Simulation summary

Formula & Space group & Method & Remark & Total magnetic moment [μB per formula unit] \\
\hline
RbTaB2O6 & Pmn21 & r2SCAN & - & 0.00 \\
K$_{3}$AlO$_{3}$ & No. 12 & r2SCAN & - & 0.00 \\
(H$_{3}$O)IO$_{3}$ & No. 161 & r²SCAN+D4 & - & 0.00 \\
TiFePt$_{2}$ & No. 139 & optB86b-vdW & - & 2.38 \\
LaGe & No. 62 & r2SCAN & the magnetic order is undecided & 0.31 \\
Eu$_{3}$Sb$_{4}$S$_{9}$ & No. 62 & revPBE & it relaxed far from the starting structure & 20.65 \\
LuCuP$_{2}$Se$_{6}$ & No. 159 & r²SCAN+rVV10 & - & 0.00 \\
CuTa2O6 & P42/mnm & r2SCAN & - & 0.00 \\